Computed values

monoclinic PdSi6 [P2_1/m] by r2SCAN -> magnetic moment per formula unit 0.00 μB
cubic V14OsSb [Pm-3m] by PBEsol -> magnetic moment 0.00 μB/formula unit
tetragonal NiTh4S3 [I4/mmm] by r2SCAN+rVV10 -> net moment 0.00 μB/formula unit
orthorhombic YTeBr [Pnma] by r2SCAN+rVV10 -> net magnetic moment per formula unit 0.00 μB
TiFeCoNi [P4mm] by WC (remark: another spin order may be lower) -> total magnetic moment 3.24 μB/formula unit
rhombohedral Sc4CSe3 [R-3m] by r2SCAN -> magnetic moment per formula unit 0.00 μB
monoclinic Rb2TaCl4F2 [C2/m] by r2SCAN+rVV10 -> net moment 0.00 μB per formula unit
tetragonal H2Si3O5 [I-4] by PBE -> net moment 0.00 μB per formula unit